DFT results

r2SCAN meta-GGA gives Zr₃Pt₃As₄ in I4̄3d a formation energy per atom of -1.00 eV/atom.
r2SCAN meta-GGA gives Pt2Mo-type MoNi₂ a formation energy per atom of -0.04 eV/atom.
r2SCAN+U gives BaSrCu3CmO7 in Pmm2 a formation energy per atom of -2.04 eV/atom.
DFT (PBEsol) predicts that silver gallium ditelluride in I4̄2d has a formation energy per atom of -0.23 eV/atom. In the lab, AgGaTe2 (I-42d) shows a formation enthalpy of -119.6 kJ/mol (298 K, EMF).